FeZr2S4 (No. 8); r2SCAN and PBEsol+U (remark: signs depend on the cell's orientation); piezoelectric coefficient d11: 4.2 pC/N; piezoelectric coefficient d12: -0.6 pC/N; piezoelectric coefficient d13: -2.7 pC/N; piezoelectric coefficient d15: 2.5 pC/N; piezoelectric coefficient d24: 3.3 pC/N; piezoelectric coefficient d26: -0.2 pC/N
EuMgH4 (No. 36); r2SCAN and HSE06 (remark: signs depend on the cell's orientation); piezoelectric coefficient d15: -2.9 pC/N; piezoelectric coefficient d24: 5.4 pC/N; piezoelectric coefficient d31: 12.1 pC/N; piezoelectric coefficient d32: 1.9 pC/N; piezoelectric coefficient d33: -20.1 pC/N
CdZn2O3 (No. 9); r²SCAN (remark: signs depend on the cell's orientation); piezoelectric coefficient d31: -5.3 pC/N; piezoelectric coefficient d32: -5.4 pC/N; piezoelectric coefficient d33: 11.3 pC/N; piezoelectric coefficient d35: 2.4 pC/N
LaNiBi (No. 216); r²SCAN (remark: signs depend on the cell's orientation); piezoelectric coefficient d14: 9.7 pC/N